Simulation summary

CSi5 (P3m1) was studied in PET-OMAD-S (machine-learned potential), where its unit cell volume (Z = 1) equals 99.06 Å³.
Ru2FeNiAl4 (P4mm) was studied in GGA-PBEsol, where its unit cell volume equals 99.48 Å³, its number of atoms in the cell equals 8 and its volume per atom equals 12.44 Å³.
cubic perovskite AgMgF3 (Pm-3m) was studied in r2SCAN+rVV10, where its volume of the conventional unit cell (Z = 1) equals 58.90 Å³.
Within PET-OMat-S (machine-learned potential), RuS2 (Pnnm) is found to have a volume of the unit cell (Z = 2) of 92.84 Å³.
Within r2SCAN+rVV10, Pb2MgWO6 (Fm-3m) is found to have a cell volume (40 atoms) of 501.2 Å³.
Within r2SCAN+rVV10, TcNiPdSe6 (P312) is found to have a unit cell volume of 181.6 Å³, a number of atoms in the cell of 9 and a volume per atom of 20.18 Å³.
Within r2SCAN meta-GGA, YZrSi2 (P2_1/m) is found to have a cell volume V (8 atoms) of 156.6 Å³.
Within BLYP, ScAlN2 (C2/m) is found to have a unit cell volume of 195.3 Å³, a number of formula units Z of 4 and a volume per atom of 12.20 Å³.
Within r2SCAN meta-GGA, MoCo3Ni3 (P2_1/m) is found to have a volume of the unit cell of 470.4 Å³ and a number of atoms in the cell of 42.
Within rigid-ion Morse (force field), CaZn7O8 (P3m1) is found to have a unit-cell volume (Z = 1) of 197.2 Å³ and a volume per atom of 12.33 Å³.
Within DFT-LDA, Na2BiInS4 (P2/m) is found to have a volume of the unit cell (8 atoms) of 172.7 Å³.
Within r2SCAN+rVV10, Ba3Sb2S4Te2 (R-3m) is found to have a cell volume V (hexagonal axes, Z = 3) of 1037 Å³.
AgV2O5 (P-1) was studied in r2SCAN+U, where its volume of the conventional unit cell (Z = 4) equals 378.6 Å³ and its volume per atom equals 11.83 Å³.
Within GGA-PBEsol, TiP-type ZrAs is found to have a volume of the conventional unit cell (8 atoms) of 158.9 Å³ and a volume per atom of 19.86 Å³.
NaAlSe2 (C2) was studied in GGA-PBEsol, where its conventional cell volume equals 587.0 Å³, its number of atoms in the cell equals 16 and its volume per atom equals 36.69 Å³.
Fe5B2 (Cmmm) was studied in r2SCAN meta-GGA, where its cell volume (Z = 2) equals 136.1 Å³ and its volume per atom equals 9.720 Å³.